Computed values

At the r²SCAN level, orthorhombic calcium lanthanum ruthenium boride CaLaRu6B4 (Pmmm) shows a bulk modulus of 216 GPa.
At the r2SCAN+rVV10 level, tetragonal gold tin antimonide AuSn5Sb4 (I4/mmm) shows a volume of 27.3 Å³/atom.